With r2SCAN, we obtain for Sc2Cu5Al5 (space group Pmmm) (remark: metallic, and in good metals electrons carry most of the heat) a K/G of 1.44, a longitudinal speed of sound of 6.71 km s⁻¹, a transverse acoustic velocity of 4.03 km s⁻¹, a Debye sound velocity vD of 4.46 km s⁻¹, a TD of 536 K and a minimum phonon thermal conductivity of 1.3 W/(m·K).